When V₂Nb₄Ge₅ (Ibam) is calculated with PBE, the unit cell volume is 698.7 Å³ and the number of formula units Z is 4. We ran MACE-MPA-0 (machine-learned potential) on Rh₂YGeAs (I4mm) and found that its unit-cell volume (10 atoms) is 177.6 Å³. We ran r2SCAN on Pd₂Ba₂CsSi₁₅ (I4̄) and found that its cell volume V (80 atoms) is 1705 Å³. When P2TeO8 (C2/m) is calculated with PBE+D3(BJ), the conventional cell volume (Z = 4) is 562.2 Å³.